First-principles data

compound	space group	system	method	result
ScMgIr2	P4/mmm, tetragonal	iridium-193 Mössbauer spectra	r2SCAN meta-GGA	chemical isomer shift of Ir relative to iridium metal 0.44 mm/s
La3IrIn3Si2	P-62m, hexagonal	iridium-193 Mössbauer spectra	r2SCAN meta-GGA	chemical isomer shift of Ir relative to iridium metal 0.13 mm/s
MgIrIn	P42/mmc, tetragonal	iridium-193 Mössbauer spectra	r2SCAN meta-GGA	chemical isomer shift of Ir relative to iridium metal -0.47 mm/s
Co2IrPd	P4/mmm, tetragonal	iridium-193 Mössbauer spectra	r2SCAN meta-GGA	chemical isomer shift of Ir relative to iridium metal 0.41 mm/s
VIrZn2	F-43m, cubic	iridium-193 Mössbauer spectra	r2SCAN meta-GGA	chemical isomer shift of Ir relative to iridium metal 1.01 mm/s; Mössbauer quadrupole splitting of iridium 0.00 mm/s
AgIrO4	P-1	193Ir Mössbauer spectrum	r2SCAN meta-GGA	chemical isomer shift of Ir relative to iridium metal 0.21 mm/s
Mn3Rh12Ir	P4/mmm	193Ir Mössbauer spectrum	r2SCAN meta-GGA	chemical isomer shift of Ir relative to iridium metal 0.75 mm/s
MgIrAgZn	F-43m, cubic	iridium-193 Mössbauer spectra	r2SCAN meta-GGA	chemical isomer shift of Ir relative to iridium metal -0.12 mm/s; Mössbauer quadrupole splitting of iridium 0.00 mm/s